Task: estimate the HSE06 result for IrRh<sub>4</sub> (space group I4/m, #87).
Answer: volume of the conventional unit cell (Z = 2) 135.7 Å³

Task: estimate the PBE result for GdCuS<sub>2</sub> (space group P2<sub>1</sub>/c, #14).
Answer: unit cell volume 306.6 Å³ and number of formula units Z 4

Task: estimate the r²SCAN+rVV10 result for Pt<sub>2</sub>ZrSe<sub>4</sub> (space group P6<sub>3</sub>/mmc, #194).
Answer: conventional cell volume 340.5 Å³ and number of formula units Z 2

Task: estimate the HISS result for Ca4Ni4Si3Ge (space group R3).
Answer: cell volume (hexagonal axes) 686.0 Å³ and number of formula units Z 3

Task: estimate the PBEsol result for Re<sub>2</sub>CoSn<sub>3</sub> (space group Cmmm, #65).
Answer: conventional cell volume (Z = 2) 227.3 Å³

Q: What does r2SCAN give for Rb<sub>2</sub>TaF<sub>7</sub> (space group Pmmn, #59)?
A: The cell volume (20 atoms) is 364.2 Å³ and the volume per atom is 18.21 Å³.

Task: estimate the PBEsol result for BeZn3Te4 (space group I-42m).
Answer: cell volume V 420.8 Å³ and number of atoms in the cell 16

Q: What does PET-OMAD-S (machine-learned potential) give for chalcopyrite MgSnSb<sub>2</sub>?
A: The unit-cell volume is 549.2 Å³, the number of atoms in the cell is 16 and the volume per atom is 34.33 Å³.